{"compound": "Cr₄NiGa₃", "space_group": "P4̄m2, tetragonal", "method": "r2SCAN", "modulus of rigidity [GPa]": 59, "Young's modulus (Y) [GPa]": 149}